formula; space group; method; energy offset between the first and second valence bands [eV]
α-sodium aluminum dioxide; -; DFT-r2SCAN; 0.00
rhombohedral holmium beryllium arsenide (HoBe3As3); R-3; DFT-r2SCAN; 0.00
monoclinic potassium neodymium thulium sulfide (K2NdTmS4); P2/m; r2SCAN+rVV10; 0.00
rhombohedral sodium lithium aluminum hydride (NaLi2AlH6); R3; DFT-r2SCAN; 0.06